formula & space group & case & theory & remark & result \\
\hline
monoclinic RbSb2 & C2/m & arsenic on the antimony site, Wyckoff 4i, x = 0.43, y = 0, z = 0.18, growth conditions giving the defect its lowest formation energy & r²SCAN+rVV10 with HSE06 band edges & - & defect formation energy at the valence band maximum (q = 0) 0.02 eV \\
orthorhombic InAsS3 & Pnma & magnesium on the indium site, at the defect's most favorable μ limit & r²SCAN+rVV10 with HSE06 band edges & - & defect formation energy at the valence band maximum (q = +1) 0.44 eV; defect formation energy at the valence band maximum (q = -1) 1.76 eV \\
monoclinic Cu2ZnSiTeS3 & Cm & copper vacancy defect, at the defect's most favorable μ limit & r²SCAN with HSE06 band edges & - & defect formation energy at the valence band maximum (q = 0) 0.71 eV; defect formation energy at the valence band maximum (q = -1) 0.82 eV \\
B-Ta2O5 & - & silver interstitial defect, at the defect's most favorable μ limit & r²SCAN with HSE06 band edges & further charges may be stable & defect formation energy at the valence band maximum (q = +3) -3.21 eV; defect formation energy at the valence band maximum (q = +2) -2.06 eV; defect formation energy at the valence band maximum (q = 0) 4.00 eV \\